First-principles data

[GGA-PBEsol] PtNi3La4O10 (P-1, triclinic), -3% biaxial strain in the (001) plane, other dimensions held: magnetization M = 0.2 μB/atom